## PuRbS3Sn (P21/m)
r2SCAN+rVV10 results
E_VBM − E_VBM(opposite spin): 0.70 eV
opposite-spin conduction band edge above the CBM: 0.16 eV

## P3S2SbSc6 (C2/m)
r2SCAN results
mean atomic volume: 19.6 Å³ per atom

## beta-Ga2O3, free holes
r2SCAN with spin–orbit coupling results
Seebeck coefficient at 600 K and a carrier concentration of 1e+18 cm⁻³: 829 uV/K
Seebeck coefficient at 600 K and a carrier concentration of 1e+19 cm⁻³: 631 uV/K
Seebeck coefficient at 600 K and a carrier concentration of 1e+20 cm⁻³: 433 uV/K
Seebeck coefficient at 600 K and a carrier concentration of 1e+21 cm⁻³: 235 uV/K

## CsGaSe3 (P21/c), interstitial H
r2SCAN+rVV10 with HSE06 band edges results
(0/-1) defect level above the top of the valence band: 1.11 eV
(0/-1) defect level below the bottom of the conduction band: 1.62 eV

## AuCu4U (F-43m)
PBEsol results
remark: not the ground state
electronic density of states near the Fermi level (within about 0.4 eV): 1.435 states/eV per atom
spin polarisation in the vicinity of the Fermi level: 70.17 %
highest spin magnetic moment among all atomic sites: 1.311 Bohr magnetons

## CrCuO3SSr2 (P4/nmm)
r2SCAN results
highest lattice vibrational frequency: 717 1/cm
highest longitudinal-optic mode frequency at the Brillouin zone centre: 695 1/cm
mean vibrational frequency: 261 1/cm
Debye temperature from the mean phonon frequency: 500 K
widest gap in the phonon density of states: 40 1/cm
zero-point energy: 48.5 meV atom⁻¹

## Hf2ZrN2 (R-3m)
PBEsol with spin–orbit coupling results
TCR at room temperature: 0.42 % per K
electrical resistivity at 77 K: 5.2 micro-ohm cm
electrical resistivity ρ at room temperature of a 8 nm wire oriented along the most favourable of the three axes: 47 micro-ohm cm
current-weighted electron mean free path at room temperature: 5.4 nm
transport relaxation time τtr (Drude model, 300 K): 13 fs
electron thermal conductivity ke at room temperature (WF law): 17 W/(m·K)

## CdO14Pb3Ru4 (C2), neutral vacancy on the O sublattice, under oxygen-rich conditions
r2SCAN results
E_form: 1.21 eV

## fcc Ar
r2SCAN+rVV10 results
me*: 0.55 m₀
measured: electron mass = 0.5 m_e (solid, from Wannier series of Xe impurity, impurity exciton spectra)

## Hf4RhZn (P4/mmm)
PBEsol results
electronic density of states near the Fermi level (within about 0.4 eV): 0.653 states/eV per atom

## a-LaAlO3, C at the O position, ⟨…⟩ over sites
HSE06 results
remark: this method failed its lab check; a learned potential made the glass
(+2/+1) defect level above the top of the valence band: 2.85 eV
(+2/+1) defect level below the bottom of the conduction band: 2.41 eV
(+1/0) defect level above the top of the valence band: 3.65 eV
(+1/0) defect level below the bottom of the conduction band: 1.61 eV
(0/-1) defect level above the top of the valence band: 3.48 eV
(0/-1) defect level below the bottom of the conduction band: 1.79 eV

## 1L-Bi2Se3/1L-WSe2
HSE06 with r2SCAN's spin-orbit shift results
remark: unreliable, as it has next to no gap
calculated band gap Eg of WSe2: 1.72 eV

## Mg3N2 (P-3m1)
PBEsol results
mean atomic volume: 11.5 Å³ per atom

## Co2Li9MgO3 (P-3m1)
PBEsol results
remark: doubtful: the run may have ended in a false, metastable or unconverged electronic or spin state
electronic density of states near the Fermi level (within about 0.4 eV): 0.618 states/eV per atom
spin polarisation in the vicinity of the Fermi level: -90.20 %
mixing enthalpy with respect to Pm-3m Li3MgO and Pm-3m Li3CoO: -21.53 meV atom⁻¹

## La6P2Se3Sn (P-1), Te at the Se position (site 1 of 2), site fraction 1/9
r2SCAN+SOC results
remark: doubtful: it includes the strain energy of another functional's geometry
substitutional energy: 1.05 eV

## CoOsZr2 (R-3m), biaxially strained by -3% in the (110) plane
r2SCAN results
remark: not the ground state
magnetization M: 0.00 Bohr magnetons per atom